Computed values

Al3NP2 [Imm2], at 5 GPa by HSE06 -> maximum distance from N to its first-shell neighbors 1.999 Å, change in cell volume -3.935 %